r2SCAN predicts that LaMg4Cu in No. 189 has an average volume per atom of 23 Å³/atom.
r2SCAN gives La2MgRh4Bi3 in P-4m2 a lightness (L*) of 76, an a* (CIELAB colour) of 0.00, a CIELAB b* of 2 and a C* value in CIELAB color space of 2.